r2SCAN predicts that In5Pd2Sr (space group C2/m, No. 12) (on the lattice of SrCu2In5) has a lowest optical phonon at the zone centre (negative if imaginary) of 46.46 cm⁻¹.